Na2MnOsO6 (I4/m) | r2SCAN+U | absorption of a small sphere in water (400 to 700 nm) 13 μm²/μm³ | absorption of a small sphere in water (700 to 1350 nm) 9.6 μm²/μm³
TiSbS4 (P2/m) | r2SCAN+rVV10 | absorption of a small sphere in water (400 to 700 nm) 12 μm²/μm³ | absorption of a small sphere in water (700 to 1350 nm) 5.1 μm²/μm³
CuAu4Si (P4/mmm) | DFT-r2SCAN | absorption of a small sphere in water (400 to 700 nm) 22 μm²/μm³ | absorption of a small sphere in water (700 to 1350 nm) 1.9 μm²/μm³
La4AuAsSe2 (P2/m) | r2SCAN+rVV10 | absorption of a small sphere in water (400 to 700 nm) 16 μm²/μm³ | absorption of a small sphere in water (700 to 1350 nm) 14 μm²/μm³
Sr2Pd3Ge4Si (P-4m2) | DFT-r2SCAN | absorption of a small sphere in water (400 to 700 nm) 24 μm²/μm³ | absorption of a small sphere in water (700 to 1350 nm) 5.3 μm²/μm³
Sc4GeC2Bi (P-6m2) | DFT-r2SCAN | absorption of a small sphere in water (400 to 700 nm) 17 μm²/μm³ | absorption of a small sphere in water (700 to 1350 nm) 5.0 μm²/μm³
La3Rh9GeB2 (P-3m1) | DFT-r2SCAN | absorption of a small sphere in water (400 to 700 nm) 13 μm²/μm³ | absorption of a small sphere in water (700 to 1350 nm) 2.8 μm²/μm³
LaIrPdGe2 (P4/nmm) | DFT-r2SCAN | absorption of a small sphere in water (400 to 700 nm) 18 μm²/μm³ | absorption of a small sphere in water (700 to 1350 nm) 6.5 μm²/μm³
V2Co9Ni (P4/mmm) | DFT-r2SCAN | absorption of a small sphere in water (400 to 700 nm) 8.6 μm²/μm³ | absorption of a small sphere in water (700 to 1350 nm) 2.7 μm²/μm³
ZrTiAu2Ge4 (P4mm) | DFT-r2SCAN | absorption of a small sphere in water (400 to 700 nm) 12 μm²/μm³ | absorption of a small sphere in water (700 to 1350 nm) 3.6 μm²/μm³
TiCuZn (P4/nmm) | DFT-r2SCAN | absorption of a small sphere in water (400 to 700 nm) 14 μm²/μm³ | absorption of a small sphere in water (700 to 1350 nm) 4.2 μm²/μm³
Ta4AlB10 (P6/mmm) | DFT-r2SCAN | absorption of a small sphere in water (400 to 700 nm) 16 μm²/μm³ | absorption of a small sphere in water (700 to 1350 nm) 3.6 μm²/μm³
YHf2Cu6 (P6/mmm) | DFT-r2SCAN | absorption of a small sphere in water (400 to 700 nm) 22 μm²/μm³ | absorption of a small sphere in water (700 to 1350 nm) 4.2 μm²/μm³
NiPd2Pt (P4/mmm) | DFT-r2SCAN | absorption of a small sphere in water (400 to 700 nm) 14 μm²/μm³ | absorption of a small sphere in water (700 to 1350 nm) 2.7 μm²/μm³
GdPt2Sn (P6_3/mmc) | DFT-r2SCAN | absorption of a small sphere in water (400 to 700 nm) 20 μm²/μm³ | absorption of a small sphere in water (700 to 1350 nm) 6.7 μm²/μm³
RbPtGe2 (Cmcm) | DFT-r2SCAN | absorption of a small sphere in water (400 to 700 nm) 22 μm²/μm³ | absorption of a small sphere in water (700 to 1350 nm) 6.2 μm²/μm³
V2Mo (C2/m) | DFT-r2SCAN | absorption of a small sphere in water (400 to 700 nm) 10 μm²/μm³ | absorption of a small sphere in water (700 to 1350 nm) 4.2 μm²/μm³
BaNi5Sb2 (Immm) | DFT-r2SCAN | absorption of a small sphere in water (400 to 700 nm) 26 μm²/μm³ | absorption of a small sphere in water (700 to 1350 nm) 6.3 μm²/μm³
ZrTiRu (Imma) | DFT-r2SCAN | absorption of a small sphere in water (400 to 700 nm) 11 μm²/μm³ | absorption of a small sphere in water (700 to 1350 nm) 3.6 μm²/μm³
HfZr2Bi3 (Cmcm) | r2SCAN+rVV10 | absorption of a small sphere in water (400 to 700 nm) 11 μm²/μm³ | absorption of a small sphere in water (700 to 1350 nm) 4.0 μm²/μm³
La2Rh4PdAs3 (P-4m2) | DFT-r2SCAN | absorption of a small sphere in water (400 to 700 nm) 16 μm²/μm³ | absorption of a small sphere in water (700 to 1350 nm) 5.4 μm²/μm³
Sc3Ni (Immm) | DFT-r2SCAN | absorption of a small sphere in water (400 to 700 nm) 19 μm²/μm³ | absorption of a small sphere in water (700 to 1350 nm) 7.9 μm²/μm³
SrAg4In2Al (R-3m) | DFT-r2SCAN | absorption of a small sphere in water (400 to 700 nm) 15 μm²/μm³ | absorption of a small sphere in water (700 to 1350 nm) 3.7 μm²/μm³
Mg6Ir2Pt (P-3m1) | DFT-r2SCAN | absorption of a small sphere in water (400 to 700 nm) 18 μm²/μm³ | absorption of a small sphere in water (700 to 1350 nm) 5.3 μm²/μm³